DFT results

We ran rev-vdW-DF2 on CuGe<sub>2</sub>SnTe<sub>5</sub> (No. 156) and found that its unit cell volume is 241.6 Å³, its number of atoms in the cell is 9 and its volume per atom is 26.84 Å³.

When IrPtSi2 (P21/m) is calculated with GGA-PBEsol, the volume of the unit cell is 116.1 Å³, the number of formula units Z is 2 and the volume per atom is 14.51 Å³.

When RbPt<sub>2</sub>Se<sub>2</sub>S (No. 12) is calculated with r²SCAN, the conventional cell volume is 627.3 Å³ and the number of formula units Z is 4.

We ran PET-OMat-S (machine-learned potential) on Nb<sub>3</sub>VCr<sub>2</sub>Co<sub>2</sub> (No. 25) and found that its unit cell volume is 112.4 Å³ and its number of formula units Z is 1.